Computed values

crystal & space group & case & method & remark & (2+/+) CTL above the VBM [eV] & (2+/+) CTL below the CBM [eV] & (+/0) CTL above the VBM [eV] & (+/0) CTL below the CBM [eV] \\
\hline
La3SbS6 & Cmc21 & Sb on La's site, site 8b at 0.19 0.4 0.08 & DD-RSH-CAM & further charges may be stable & 0.56 & 1.63 & 0.66 & 1.52 \\